First-principles data

We ran LDA on the point defect Sn_{Zn} (site 1 of 2) in Mg1 S3 Zn2 (P3m1, No. 156) (under +1% of biaxial strain in the (0001) plane ({111} on the underlying cubic axes), 1 in 8) and found that its substitution energy is 2.0 eV.
When the point defect Br_{Se} (site 2 of 4) in Hf3 Se8 W1 (Pmm2, No. 25) (1 in 16) is calculated with r²SCAN+D3(BJ), the substitution energy is -0.6 eV.
We ran PET-OMat-S (machine-learned potential) on the point defect Zr_{Nb} in bcc niobium (1 in 32) and found that its substitution energy is 0.3 eV.
We ran SevenNet-l3i5 (machine-learned potential) on Pb substituting for In (site 2 of 5) in In5AlAs6 (P1) (1 in 10) and found that its substitution energy is 0.8 eV.
When Ti substituting for Sc in LiSc2Pt (Fm-3m) (1 in 16) is calculated with r²SCAN, the substitution energy is 0.7 eV.
We ran PBE on the point defect Hg_{Ga} in Al1 Ga1 La2 O6 (R-3, No. 148) (1 in 4) and found that its substitution energy is 6.6 eV.
We ran SevenNet-l3i5 (machine-learned potential) on the point defect As_{Ge} in Ge1 Si4 Sn3 (Cm, No. 8) (1 in 4) and found that its substitution energy is 0.5 eV.
We ran MACE-MPA-0 (machine-learned potential) on Zr substituting for Bi in LaBiAl2O6 (R32) (1 in 4) and found that its substitution energy is -3.9 eV.
When the point defect Nb_{Ti} in D022 titanium trialuminide (1 in 9) is calculated with r²SCAN, the substitution energy is -0.2 eV.
We ran PBE on the point defect O_{N} (site 1 of 2) in β-silicon nitride (1 in 16) and found that its substitution energy is 1.1 eV.
When the point defect Ga_{Sn} (site 1 of 2) in Cu1 Ni2 Sn1 (Amm2, No. 38) (1 in 8) is calculated with PET-MAD-S 1.6 (machine-learned potential), the substitution energy is -0.4 eV.
When the point defect Al_{Si} (site 3 of 3) in Ge1 N8 Si3 Sn2 (Pm, No. 6) (1 in 6) is calculated with PBE, the substitution energy is 0.8 eV.
When the point defect Cd_{In} (site 4 of 4) in As5 Ga1 In4 (Cm, No. 8) (1 in 12) is calculated with PET-OMAD-S (machine-learned potential), the substitution energy is 0.7 eV.
We ran PBE+D3 on the point defect As_{O} (6-fold site) in hexagonal lanthanum oxide (1 in 18) (remark: doubtful: it includes the strain energy of another functional's geometry) and found that its substitution energy is 6.0 eV.
We ran PET-OMat-S+D3(BJ) (machine-learned potential) on the point defect Mg_{In} in B3 In1 P2 Sb2 (R3m, No. 160) (1 in 4) and found that its substitution energy is -0.7 eV.
We ran PET-OMat-S (machine-learned potential) on the point defect Cu_{Zr} in HZO (P21, No. 4) (1 in 4) and found that its substitution energy is 11.3 eV.